compound, space group, theory, remark, result
CuF11Hf2Mn, "C2/m, #12", r²SCAN, another spin order may be lower, total magnetic moment 5.00 μB/formula unit
spinel MnCr2S4, Fd-3m, SCAN, -, total spin moment 1.00 μB/formula unit
BiGaMn2O5, "P63/mmc, #194", r²SCAN, -, total spin moment 0.00 μB/formula unit
LuPd2Sc, "Fm-3m, #225", r²SCAN, -, total magnetic moment 0.00 μB/formula unit
Ga2V2O7, C2/m, SCAN+rVV10, another spin order may be lower, total spin moment 2.00 μB/formula unit
CaZrH6, Pm-3, r²SCAN, -, magnetic moment 0.00 μB per formula unit
Mg3O6W, "R3, #146", r²SCAN, -, magnetic moment 0.00 μB per formula unit
N2Ta3Zr, "P31m, #157", r²SCAN, -, total spin moment per formula unit 0.00 μB